Calculations on Sr2Zn3Al2 (C2/m) with r2SCAN yield a distance to the convex hull of 82 meV/atom, a cohesion energy of 2.38 eV/atom, an electronic density of states at the Fermi level N(E<sub>F</sub>) of 0.40 per eV per atom, a band-structure Sommerfeld coefficient γ<sub>band</sub> of 6.51 mJ/(mol K²) and a calculated density of 4.41 g/cm^3. Calculations on La<sub>2</sub>MgAg (P4/mmm, tetragonal) with r2SCAN yield a distance to the convex hull of 55 meV/atom, a cohesion energy of 3.26 eV/atom, an electronic density of states at the Fermi level N(E<sub>F</sub>) of 1.01 per eV per atom, a band-structure Sommerfeld coefficient γ<sub>band</sub> of 9.48 mJ/(mol K²) and a calculated density of 5.76 g/cm^3. Calculations on CaIrGaAl (Cmc2<sub>1</sub>, orthorhombic) with r2SCAN yield a distance to the convex hull of 71 meV/atom, a cohesion energy of 4.62 eV/atom, an electronic density of states at the Fermi level N(E<sub>F</sub>) of 0.46 per eV per atom, a band-structure Sommerfeld coefficient γ<sub>band</sub> of 4.36 mJ/(mol K²), a calculated density of 6.93 g/cm^3 and a formation energy with SOC of -0.705 eV/atom. With r2SCAN, we obtain for RhPt<sub>2</sub>Ge<sub>4</sub> (R-3m, rhombohedral) a distance to the convex hull of 104 meV/atom, a cohesion energy of 4.98 eV/atom, an electronic density of states at the Fermi level N(E<sub>F</sub>) of 0.34 per eV per atom, a band-structure Sommerfeld coefficient γ<sub>band</sub> of 5.53 mJ/(mol K²), a calculated density of 10.81 g/cm^3 and a formation energy with SOC of -0.353 eV/atom. With r2SCAN, we obtain for LaNiCu2 (Cmcm) a distance to the convex hull of 31 meV/atom, a cohesion energy of 4.27 eV/atom, an electronic density of states at the Fermi level N(E<sub>F</sub>) of 0.51 per eV per atom, a band-structure Sommerfeld coefficient γ<sub>band</sub> of 4.80 mJ/(mol K²) and a calculated density of 7.80 g/cm^3. With r2SCAN, we obtain for Li2LaLuPd2Sn2 (P-4m2) a distance to the convex hull of 24 meV/atom, a cohesion energy of 4.06 eV/atom, an electronic density of states at the Fermi level N(E<sub>F</sub>) of 0.016 per eV per atom, a band-structure Sommerfeld coefficient γ<sub>band</sub> of 0.32 mJ/(mol K²), a calculated density of 8.20 g/cm^3 and a formation energy with SOC of -0.792 eV/atom. With r2SCAN, we obtain for Ba<sub>2</sub>Pd<sub>2</sub>Ga (C2/c, monoclinic) a distance to the convex hull of 23 meV/atom, a cohesion energy of 3.66 eV/atom, an electronic density of states at the Fermi level N(E<sub>F</sub>) of 0.28 per eV per atom, a band-structure Sommerfeld coefficient γ<sub>band</sub> of 3.35 mJ/(mol K²) and a calculated density of 6.98 g/cm^3. With r2SCAN, we obtain for Fe<sub>2</sub>Ni<sub>6</sub>Ir (C2/m, monoclinic) a distance to the convex hull of 53 meV/atom, a cohesion energy of 4.99 eV/atom, an electronic density of states at the Fermi level N(E<sub>F</sub>) of 0.78 per eV per atom, a band-structure Sommerfeld coefficient γ<sub>band</sub> of 16.47 mJ/(mol K²), a calculated density of 10.66 g/cm^3 and a formation energy with SOC of -0.065 eV/atom.